First-principles data

Q: What does DFT (r2SCAN) give for TbOCl (space group P4/nmm)?
A: The pressure coefficient of the highest-frequency mode is 4.1 cm-1/GPa, the mode Grüneisen parameter of the highest-frequency phonon is 0.62, the minimum mode Grüneisen parameter for frequencies at or above 50 cm-1 is 0.42 and the modulus of volume elasticity is 80 GPa.

Q: What does r2SCAN with HSE06 band edges give for yttrium incorporated on the cerium sublattice in stetindite (cerium(IV) silicate) (remark: further charges may be stable)?
A: The (0/-1) acceptor level above the valence band is 0.50 eV and the (0/-1) acceptor level below the conduction band is 2.68 eV.

Q: What does DFT (r2SCAN) give for La2RuAuIn (space group P21/m)?
A: The nearest-neighbour bond length d(Ru–In) is 2.71 Å, the nearest-neighbour bond length d(La–Ru) is 2.79 Å and the nearest-neighbour bond length d(Au–In) is 2.94 Å.

Task: estimate the CAM-B3LYP result for CO2 (space group P42/mnm) (at 2 GPa).
Answer: calculated Eg 11.53 eV

Q: What does MACE-MPA-0 (machine-learned potential) give for PdAuAg2 (space group P-3m1)?
A: The ΔHf is 0.23 eV atom⁻¹.

Task: estimate the r2SCAN+rVV10 result for LiTlTmCl5 (space group C2/c).
Answer: valence-band separation Ev1 − Ev2 0.51 eV

Q: What does r2SCAN shifted to the HSE06 gap + spin-orbit coupling give for PbBiO(PO4) (space group P-1)?
A: The principal refractive index at 589 nm (axis inclined 50° to c) is 2.07, the n(589 nm) at 40° from the b axis is 2.09 and the refractive index for 589 nm light polarised at an angle of 35° to the a-axis is 2.14.

Task: estimate the DFT (r2SCAN) result for Y4N2SeS2 (space group C2/m).
Answer: electron effective mass along b 0.48 m0, conduction-band effective mass at 19° from the a axis 1.8 m0 and electron effective mass at 19° from c* 4.8 m0

Task: estimate the N12 result for niobium monoxide (NbO) (space group Pm-3m).
Answer: lowest zone-centre optic mode frequency (negative when imaginary) 186.2 cm-1

Task: estimate the r2SCAN+rVV10 result for CrAsTe4 (space group P2/m).
Answer: ⟨V_Bader⟩(Cr) 12.1 Å3, ⟨V_Bader⟩(As) 20.3 Å3 and ⟨V_Bader⟩(Te) 32.3 Å3

Q: What does r2SCAN+rVV10 with HSE06 band edges give for a film of Ti(0001) on SrIn2P2(0001) (remark: this method failed a lab check: a barrier's change between two metals on one substrate)?
A: The Ec − EF at the interface is 0.661 eV and the EF − Ev at the interface is 0.341 eV.

Task: estimate the r2SCAN+rVV10 result for the (112) surface of MgCdTe2 (space group P-4m2) (ending in MgCdTe2 over MgCdTe2).
Answer: specific surface energy 0.42 J/m²

Q: What does DFT (r2SCAN) give for HgZn4S2Te3 (space group Cm) (-2.25% (001) biaxial strain)?
A: The calculated Eg is 0.98 eV.

Task: estimate the r2SCAN+rVV10 with HSE06 band edges result for C on As's site in GeSi2As3 (space group C2/m) (site 4i at 0.33 0 0.33, in the growth that favours it most).
Answer: defect formation energy ΔHD,q (q = 0, EF = EV) 2.37 eV and defect formation energy ΔHD,q (q = -1, EF = EV) 2.63 eV

Task: estimate the r2SCAN+rVV10 result for Zn3(AsO4)2·8H2O (space group C2/m).
Answer: one-dimensional rms displacement of Zn atoms at 298 K 0.094 Å, one-dimensional rms displacement of H atoms at 298 K 0.163 Å, one-dimensional rms displacement of As atoms at 298 K 0.078 Å and one-dimensional rms displacement of O atoms at 298 K 0.107 Å

Q: What does PBEsol+D3 give for BaAg2SiSe4 (space group I222) (remark: doubtful: the gap is so narrow that the bands may be inverted)?
A: The electron effective mass m* is 0.17 m0.

Task: estimate the r2SCAN+rVV10 result for amorphous SiLaKOx (Si:La:K = 77:13:10) (remark: a learned potential made the glass).
Answer: ρ 2.843 g/cm^3, Young's modulus of elasticity 57.732 GPa, average cation coordination 4.675, mean bond length ⟨d⟩ 1.999 Å and energy of formation from the elements -3.058 eV atom⁻¹

Q: What does DFT (r2SCAN) give for Ca2Ni4GeSi3 (space group P-4m2) (remark: metallic, and in good metals electrons carry most of the heat)?
A: The B/G is 2.10, the longitudinal acoustic velocity is 6.10 km/s, the speed of sound (transverse waves) is 3.29 km/s, the Debye sound velocity vD is 3.67 km/s, the characteristic Debye temperature Θ is 441 K and the minimum lattice thermal conductivity is 1.1 W/(m K).

Task: estimate the DFT (r2SCAN) result for MgCdO2 (space group R-3m).
Answer: principal EFG component Vzz at the O site 1.10 ×10²¹ V/m², O quadrupolar asymmetry parameter ηQ 0.00, absolute value of eQV_zz/h at the oxygen nucleus 0.681 MHz and highest-frequency O NQR line 0.204 MHz

Task: estimate the hybrid DFT (HSE06) result for electrons trapped by the film itself in amorphous Ge2As3Se5 (mean over sites) (remark: this method missed its lab check; a learned potential made the glass).
Answer: vertical charge transition level above the VBM, charge -1 to 0 0.57 eV and vertical defect level below Ec, charge state -1 to 0 1.13 eV

Task: estimate the DFT (r2SCAN) result for Sc5GeSe5 (space group C2/m).
Answer: ωp 2.77 eV, root-mean-square Fermi velocity 5.28 ×10⁵ m/s, electrical resistivity times electron MFP 34.4 ×10⁻¹⁶ Ω m², plasma frequency along the direction where it is lowest 2.56 eV, highest plasma frequency ωp in any direction 3.05 eV and ρλ product along the best axis 28.9 ×10⁻¹⁶ Ω m²

Q: What does r2SCAN+U give for CuCoAlO4 (space group P41)?
A: The energy above hull (E_hull) is 31 meV per atom and the mass density is 5.40 g/cm^3.

Task: estimate the DFT (r2SCAN) result for MgFe4Rh5 (space group P4/mmm).
Answer: g(EF) 0.44 per eV per atom

Task: estimate the hybrid DFT (HSE06) result for MgZn3Se3Te (space group P3m1) (+1% (11-20) biaxial strain).
Answer: strain perpendicular to the (11-20) plane -0.793 %